Calculated properties

- HfNb₂Al (P4/mmm): PBEsol+DMFT electronic specific heat coefficient 11.184 mJ/(mol K²)
- Mg₅Ag (Cm): DFT (r2SCAN) convex hull distance ΔE_hull 39 meV/atom, atomization energy per atom 1.96 eV per atom, N(E_F) 0.30 per eV per atom, unenhanced Sommerfeld coefficient γ 4.20 mJ/(mol K²), theoretical density 3.04 g/cm3
- Sc₆Ga₂N (Fm3̄m): DFT (r2SCAN) convex hull distance ΔE_hull 67 meV/atom, atomization energy per atom 4.68 eV per atom, N(E_F) 0.88 per eV per atom, unenhanced Sommerfeld coefficient γ 18.72 mJ/(mol K²), theoretical density 4.16 g/cm3
- Rh2ZnAl (P4/mmm): PBEsol+DMFT electronic specific heat coefficient 2.896 mJ/(mol K²)
- CrFeIr₂ (P4/mmm): DFT (r2SCAN) convex hull distance ΔE_hull 0.0 meV/atom, atomization energy per atom 5.84 eV per atom, N(E_F) 0.49 per eV per atom, unenhanced Sommerfeld coefficient γ 4.60 mJ/(mol K²), theoretical density 15.25 g/cm3, spin-orbit-corrected formation energy per atom -0.242 eV per atom
- FeCoNi₃ (R3m), 16 GPa: PBEsol+DMFT electronic specific heat coefficient 67.30 mJ/(mol K²)
- La₃Rh₂Au₂Ge₄ (Immm): DFT (r2SCAN) convex hull distance ΔE_hull 16 meV/atom, atomization energy per atom 5.05 eV per atom, N(E_F) 0.55 per eV per atom, unenhanced Sommerfeld coefficient γ 14.2 mJ/(mol K²), theoretical density 9.21 g/cm3, spin-orbit-corrected formation energy per atom -0.971 eV per atom
- FeGeF₆ (P1̄): r²SCAN+U S_vib at 50 K 14.4 J/(mol K), S_vib at 100 K 48.0 J/(mol K), S_vib at 200 K 120.0 J/(mol K), S_vib at 298 K 179.2 J/(mol K), S_vib at 600 K 302.4 J/(mol K), S_vib at 1000 K 400.8 J/(mol K)
- YZr₂Cu₉ (R3̄m): DFT (r2SCAN) convex hull distance ΔE_hull 45 meV/atom, atomization energy per atom 4.36 eV per atom, N(E_F) 0.71 per eV per atom, unenhanced Sommerfeld coefficient γ 20.2 mJ/(mol K²), theoretical density 7.91 g/cm3
- HfO₂ (P4₂/nmc), 7.5 GPa: DFT-PBEsol entropy S at T = 298.15 K 56.91 J/(mol K); vs experiment: HfO2 (phase not stated) at ambient pressure: standard entropy = 59 J/(mol K) (298 K)
- La₃CoAl₃Si₂ (P6̄2m): PBEsol+DMFT electronic specific heat coefficient 8.739 mJ/(mol K²)
- (001) Ni₃In₄ surface (C2/m), 4.9 Å thick: PBEsol+DMFT electronic specific heat coefficient 13.713 mJ/(mol K²)
- Er₃Ru₄Ge₁₃ (Pm3̄n): DFT (r2SCAN) convex hull distance ΔE_hull 61 meV/atom, N(E_F) 0.32 per eV per atom, unenhanced Sommerfeld coefficient γ 15.0 mJ/(mol K²), theoretical density 8.55 g/cm3
- MgCo₂V₂O₈ (C2/m): r²SCAN+U S_vib at 50 K 9 J/(mol K), S_vib at 100 K 44 J/(mol K), S_vib at 200 K 139 J/(mol K), S_vib at 298 K 225 J/(mol K), S_vib at 600 K 415 J/(mol K), S_vib at 1000 K 571 J/(mol K)
- Ni3Rh2Te8 (C2/m): DFT (r2SCAN) convex hull distance ΔE_hull 77 meV/atom, atomization energy per atom 3.57 eV per atom, N(E_F) 0.53 per eV per atom, unenhanced Sommerfeld coefficient γ 16.4 mJ/(mol K²), theoretical density 8.01 g/cm3, spin-orbit-corrected formation energy per atom -0.252 eV per atom
- MoRh (P4/mmm): PBEsol+DMFT electronic specific heat coefficient 2.780 mJ/(mol K²)